Calculated properties

We ran DFT (r2SCAN) on PbRe<sub>2</sub>O<sub>8</sub> (lead perrhenate) (P31m, trigonal) and found that its ω<sub>max</sub> is 1022 cm⁻¹, its highest longitudinal-optic mode frequency at the Brillouin zone centre is 1015 cm⁻¹, its mean phonon frequency is 369 cm⁻¹, its θ<sub>D</sub> (from mean phonon frequency) is 708 K, its maximum phonon gap width Δω<sub>max</sub> is 491 cm⁻¹ and its ZPE is 68.6 meV/atom.
We ran r2SCAN+U on MnO<sub>6</sub>SnTe (P321, trigonal) and found that its ω<sub>max</sub> is 774 cm⁻¹, its mean phonon frequency is 384 cm⁻¹, its θ<sub>D</sub> (from mean phonon frequency) is 736 K, its maximum phonon gap width Δω<sub>max</sub> is 16 cm⁻¹, its ZPE is 71.4 meV/atom and its c<sub>V</sub>(298 K) is 0.417 J g⁻¹ K⁻¹.
When CsCl-type LaTl (Pm-3m, cubic) is calculated with DFT (r2SCAN), the ω<sub>max</sub> is 129 cm⁻¹, the mean phonon frequency is 68 cm⁻¹, the θ<sub>D</sub> (from mean phonon frequency) is 130 K, the maximum phonon gap width Δω<sub>max</sub> is 0 cm⁻¹, the ZPE is 12.6 meV/atom and the c<sub>V</sub>(298 K) is 0.144 J g⁻¹ K⁻¹.
When Al<sub>4</sub>C<sub>6</sub>Zr<sub>3</sub> (R-3m, rhombohedral) is calculated with DFT (r2SCAN), the ω<sub>max</sub> is 812 cm⁻¹, the mean phonon frequency is 425 cm⁻¹, the θ<sub>D</sub> (from mean phonon frequency) is 815 K, the maximum phonon gap width Δω<sub>max</sub> is 15 cm⁻¹, the ZPE is 79.0 meV/atom and the c<sub>V</sub>(298 K) is 0.502 J g⁻¹ K⁻¹.